- TaGeSi [P3_212]: r²SCAN E_f -0.3 eV/atom
- Sr3Cr2HfO9 [C2]: r²SCAN+U E_f -3.0 eV/atom
- CrRu3 [Pmmn]: GGA-PBEsol E_f 0.0 eV/atom
- LaRhC2 [Amm2]: r²SCAN E_f -0.4 eV/atom
- NbW2Ir3 [P4/mmm]: r²SCAN+SOC E_f -0.4 eV/atom
- Re3VS4Te4 [R3m]: HSE (remark: doubtful: it includes the strain energy of another functional's geometry) E_f -0.5 eV/atom
- Y2Ni4AlSi3 [P-4m2]: WC (remark: doubtful: it includes the strain energy of another functional's geometry) E_f -0.9 eV/atom
- TiTaAl6 [C2/m]: GGA-PBEsol E_f -0.4 eV/atom
- Zn2Sb2S5 [P2]: r²SCAN+rVV10 E_f -0.5 eV/atom
- ScRbO2 [P6_3/mmc]: GGA-PBEsol E_f -2.5 eV/atom
- TlRuO4 [P2]: r²SCAN E_f -0.9 eV/atom
- CuRuTaO6 [P4_2nm]: r²SCAN E_f -1.7 eV/atom